## Ga7Te10 (gallium telluride) (R32), electron transport
r2SCAN+SOC results
remark: The undoped crystal's own electrons and holes change the coefficient by 10 μV/K or more up to 10¹⁸ per cm³ at 900 K, and the second set's often at heavier doping and lower temperature too. Those values hang on the gap, and on giving electrons and holes the same relaxation time. r2SCAN usually makes a gap too narrow. In the DFT code and without spin-orbit coupling, HSE06 gives these bands a gap of 1.58 eV
Seebeck coefficient S at T = 600 K and doping concentration 1e+18 cm⁻³: -690 μV/K
Seebeck coefficient S at T = 600 K and doping concentration 1e+19 cm⁻³: -492 μV/K
Seebeck coefficient S at T = 600 K and doping concentration 1e+20 cm⁻³: -295 μV/K
Seebeck coefficient S at T = 600 K and doping concentration 1e+21 cm⁻³: -106 μV/K

## NiGe2O5 (Pmn21)
r2SCAN+U results
maximum atomic magnetic moment μ_max: 1.67 μB
net magnetization: 0.00 T
energy of the lowest non-ferromagnetic order relative to the ferromagnetic state: -89 meV per magnetic atom

## RuNdAsO (P4/nmm), hole carriers
HSE06 results
Seebeck coefficient S at room temperature and doping concentration 1e+18 cm⁻³: 1 μV/K
Seebeck coefficient S at room temperature and doping concentration 1e+19 cm⁻³: 1 μV/K
Seebeck coefficient S at room temperature and doping concentration 1e+20 cm⁻³: 1 μV/K
Seebeck coefficient S at room temperature and doping concentration 1e+21 cm⁻³: 0 μV/K

## BaTl2 (P63/mmc), holes
HSE06+SOC results
(PF/τ)_max (300 K): 2.2 ×10¹⁰ W/(m K² s)
(PF/τ)_max (600 K): 4.3 ×10¹⁰ W/(m K² s)
(PF/τ)_max (900 K): 4.1 ×10¹⁰ W/(m K² s)

## Pt2CoGe (Fmmm)
r²SCAN results
DOS at EF: 0.22 per eV per atom

## smithsonite (zinc(II) carbonate) (R-3c), V(O) center
r2SCAN with HSE06 band edges results
ZPL of the conduction-band-to-defect transition (initial charge state +1): 3.37 eV
lattice relaxation energy for electron capture by the +1 charge state: 1.73 eV
average vibrational quantum for electron capture by a centre of charge +1: 93 meV
classical CC-diagram barrier to nonradiative electron trapping by a defect of charge +1: 0.39 eV
luminescence peak if a centre of charge +1 captures an electron radiatively: 1.64 eV
FWHM at room temperature of the luminescence from electron capture by a centre of charge +1: 0.97 eV

## amorphous Co64P22Nb14 alloy
r²SCAN results
remark: a learned potential made the glass
density d: 8.10 g/cc

## amorphous Si41C25B23H11 at 2.275 g/cm³
r2SCAN+rVV10 results
remark: a learned potential made the glass
pressure (p): -4.7 GPa

## Pm-3m NdZn(100) on P21 HfZrO4(001) [ferroelectric hafnia (100)]
r2SCAN+rVV10 with HSE06 band edges results
remark: this method failed a lab check: a barrier's change between two metals on one substrate; 4f levels left out
Ec − EF at the interface: 1.29 eV
EF − Ev at the interface: 4.43 eV

## Cd2Hg3S3Se2 (Imm2), -1.2% biaxial strain in the (001) plane
PBEsol results
volume: 26 A^3/atom

## HgCd2SSe2 (I-4m2)
PET-MAD-S 1.6 (machine-learned potential) results
wavenumber of the lowest-lying optical phonon at the Brillouin zone centre (negative if imaginary): 24.95 cm-1

## Rh-Pt-In compound RhPt5In2 (Pbam)
r²SCAN results
ε2 at 0.5 eV excluding the intraband (Drude) term: 34
ε2 at 0.75 eV excluding the intraband (Drude) term: 37
ε2 at 1 eV excluding the intraband (Drude) term: 33
ε2 at 1.25 eV excluding the intraband (Drude) term: 28
ε2 at 1.5 eV excluding the intraband (Drude) term: 25
ε2 at 2 eV excluding the intraband (Drude) term: 39

## BiSb3Si6S18 (P3)
r²SCAN results
formation energy per atom: -0.5 eV atom⁻¹

## Ti-W compound TiW (Cmmm)
r2SCAN+DMFT at 600 K with a fixed double counting, paramagnetic results
charge gap of the paramagnetic DMFT solution: 0.0 eV
mass renormalisation factor within DMFT: 1.13
γ per formula unit (DMFT): 7.4 mJ/(mol K²)
instantaneous local moment (DFT+DMFT): 1.6 μB
long-lived local magnetic moment (DMFT): 0.19 μB

## ordered Ga0.5Al0.5N (Pmc21), -2% biaxial strain in the (001) plane
DD-RSH-CAM results
calculated direct gap Eg,dir: 5.135 eV

## Mo-Rh-Al compound MoRh2Al (P4/mmm), (110) surface plane, 6.0 Å film
MACE-MPA-0 (machine-learned potential) results
E_surf: 2.3 J m-2

## Pd-In-Hf compound Pd2InHf (P4/mmm)
MACE-MPA-0 (machine-learned potential) results
wavenumber of the lowest-lying optical phonon at the Brillouin zone centre (negative if imaginary): 71.89 cm-1

## La2Cu2O5 (Pbam), +1.2% biaxial strain in the (001) plane
LDA results
calculated band gap: 0.0 eV

## Ta-Pd compound TaPd (P4/nmm)
PET-MAD-S 1.6 (machine-learned potential) results
volume: 16 A^3/atom

## GaAgSiSe4 (I-4), P(Si) center
r2SCAN+rVV10 with HSE06 band edges results
unpaired-spin count for q = +1: 0.00
unpaired-spin count for q = 0: 1
unpaired-spin count for q = -1: 0.00

## Mn3AsN (I4/mcm)
r²SCAN results
plasma frequency: 1.23 eV
root mean square (RMS) electron velocity on the Fermi surface: 3.02 ×10⁵ m/s
ρ0λ product: 102 ×10⁻¹⁶ Ω m²
minimum plasma frequency: 1.19 eV
ħω_p (max): 1.30 eV
ρλ product along the best axis: 93.0 ×10⁻¹⁶ Ω m²

## a-ZrO2 with a largely disordered CrSr metal gate, with 4.5 interfacial O atoms per nm²
r2SCAN with HSE06 band edges results
remark: a learned potential made the glass; doubtful
EF − Ev at the interface: 4.442 eV

## SrPbMn2Cl8 (strontium lead manganese chloride) (I-4m2)
r2SCAN+U+rVV10 results
E_above_hull: 85 meV/atom
ρ_calc: 3.21 g/cc
spin-orbit-corrected formation energy per atom: -1.766 eV atom⁻¹

## Y2Ag2Te3Se (Cm)
r2SCAN+SOC results
remark: The undoped crystal's own electrons and holes change the coefficient by 10 μV/K or more up to 10¹⁸ per cm³ at 900 K, and the second set's often at heavier doping and lower temperature too. Those values hang on the gap, and on giving electrons and holes the same relaxation time. r2SCAN usually makes a gap too narrow. HSE06 gives these bands a gap of 1.23 eV
intrinsic Seebeck coefficient at 600 K with DOS scattering: 546 μV/K
intrinsic Seebeck coefficient at 900 K with DOS scattering: 346 μV/K